| crystal | symmetry | case | method | remark | formation energy per atom [eV/atom] |
|---|---|---|---|---|---|
| Mn13Pd7Zn | Imm2 | - | r²SCAN | - | -0.4 |
| C4H2KN3O | P2_1/c | - | r²SCAN+rVV10 | - | -0.3 |
| Ra2LaBiO6 | R-3 | - | r²SCAN | - | -2.5 |
| V4GaC2As | P-6m2 | - | r²SCAN | - | -0.6 |
| Be(NH3)2F2 | P2_1/c | - | r²SCAN+rVV10 | - | -1.3 |
| Ag0.1Cu0.9GaO2 | R-3m | disordered solid solution | r²SCAN | - | -1.5 |
| NaTi2O4 | Pnma | - | r²SCAN | - | -3.0 |
| Co4Al2InGe | Pmmm | - | HSE06 | doubtful | -0.2 |